First-principles data

| formula | symmetry | theory | result |
|---|---|---|---|
| Th2Si3S | Cmcm | LDA | volume of the unit cell 505.7 Å³; number of formula units Z 4 |
| Ta₃Ge₂ (tantalum germanide) | P4/mbm, tetragonal | PBEsol | volume of the unit cell (Z = 2) 162.5 Å³; volume per atom 16.25 Å³ |